Simulation summary

We ran PET-MAD-S 1.6 (machine-learned potential) on Si5C3 (Pm) and found that its cell volume (8 atoms) is 100.7 Å³ and its volume per atom is 12.58 Å³.

When PbCu$_{3}$O$_{6}$ (Cmmm, no. 65) is calculated with r2SCAN, the cell volume is 217.0 Å³ and the number of formula units Z is 2.

When BaHgS$_{2}$ (Pmc2$_{1}$, no. 26) is calculated with r2SCAN0, the cell volume (16 atoms) is 452.2 Å³ and the volume per atom is 28.26 Å³.

We ran r2SCAN+D3(BJ) on C$_{4}$Br$_{6}$ (C2/m, no. 12) and found that its cell volume (20 atoms) is 625.3 Å³.